Ga2In4P3As3 in No. 156
functional: PBEsol
unit cell volume: 299.4 Å³
number of atoms in the cell: 12
volume per atom: 24.95 Å³

inverse Heusler CoMn2Si in No. 216
functional: MACE-MPA-0 (machine-learned potential)
unit cell volume: 173.5 Å³
number of atoms in the cell: 16

Ti2EuBaO6 in No. 123
functional: PBEsol
unit cell volume: 121.5 Å³
number of formula units Z: 1

Au3W8Ti4 in No. 139
functional: PBEsol
unit cell volume: 474.9 Å³
number of atoms in the cell: 30
volume per atom: 15.83 Å³

Zn4AuCu3 in No. 229
functional: r²SCAN
unit cell volume (16 atoms): 214.2 Å³

SrPtAuIn2 in P4/nmm
functional: r²SCAN
unit cell volume: 242.9 Å³
number of atoms in the cell: 10

ScYLi2S4 in No. 10
functional: PBEsol
unit cell volume (8 atoms): 147.7 Å³

Mg7H12F2 in C2/m
functional: HSE06
unit cell volume (Z = 2): 643.0 Å³

AuNi4Hf in No. 216
functional: HISS
unit cell volume (24 atoms): 305.0 Å³

RaPo in No. 225
functional: r²SCAN
unit cell volume (8 atoms): 405.2 Å³
volume per atom: 50.65 Å³

SrB2O3F2 in P31m
functional: SevenNet-0 (machine-learned potential)
unit cell volume (8 atoms): 82.82 Å³

AuLa in No. 194
functional: BEEF-vdW
unit cell volume: 126.0 Å³
number of atoms in the cell: 4

MoW4V5 in No. 123
functional: r²SCAN
unit cell volume (10 atoms): 143.8 Å³
volume per atom: 14.38 Å³

HfWN2 in P-6m2
functional: PET-OMat-S (machine-learned potential)
unit cell volume: 43.37 Å³
number of atoms in the cell: 4

In2SSe2 in No. 9
functional: PBEsol
unit cell volume: 558.5 Å³
number of atoms in the cell: 20

BaGaH5 in P63mc
functional: r²SCAN
unit cell volume: 173.2 Å³
number of atoms in the cell: 14

Si2GeO6 in No. 5
functional: rigid-ion Morse (force field)
unit cell volume (18 atoms): 247.4 Å³

La2NiAlO6 in P4/mmm
functional: PBEsol
unit cell volume: 107.8 Å³
number of atoms in the cell: 10

InLiTe2 in No. 26
functional: r2SCAN+rVV10
unit cell volume (8 atoms): 261.2 Å³

AlZnLa3 in No. 63
functional: r²SCAN
unit cell volume: 587.4 Å³
number of atoms in the cell: 20
volume per atom: 29.37 Å³

W3Cu2Al4 in C2/m
functional: r²SCAN
unit cell volume: 256.7 Å³
number of atoms in the cell: 18

Hg2TeI2 in No. 198
functional: r2SCAN+rVV10
unit cell volume: 1570 Å³
number of formula units Z: 8

GaAlPN in No. 6
functional: MACE-MPA-0 (machine-learned potential)
unit cell volume: 122.0 Å³
number of formula units Z: 2

TaWB in P4/mbm
functional: r²SCAN
unit cell volume (12 atoms): 154.9 Å³

TaO(PO4) in P4/nmm
functional: PBEsol
unit cell volume: 166.6 Å³
number of atoms in the cell: 14

Ca3CdO4 in Pm-3m
functional: MACE-MPA-0 (machine-learned potential)
unit cell volume (8 atoms): 111.5 Å³

KH2OBr2Cl in No. 7
functional: MACE-MPA-0 (machine-learned potential)
unit cell volume (Z = 2): 374.7 Å³
volume per atom: 26.77 Å³

CrVO4-type TiPO4
functional: r2SCAN+U
unit cell volume: 270.7 Å³
number of atoms in the cell: 24

InAl3N2P2 in P3m1
functional: r²SCAN
unit cell volume: 129.0 Å³
number of formula units Z: 1

Zn4Au5Hf in No. 123
functional: r²SCAN
unit cell volume (10 atoms): 163.3 Å³

HgPb4STe4 in No. 166
functional: r²SCAN
unit cell volume (hexagonal axes, 30 atoms): 952.8 Å³

Zn2C in No. 136
functional: PET-MAD-S 1.6 (machine-learned potential)
unit cell volume: 74.16 Å³
number of formula units Z: 2
volume per atom: 12.36 Å³